[r2SCAN+rVV10] Cs2PtBr4Cl2 in I4/mmm: closest Pt–Cl contact distance = 2.34 Å, closest Pt–Br contact distance = 2.49 Å, closest Cs–Cl contact distance = 3.68 Å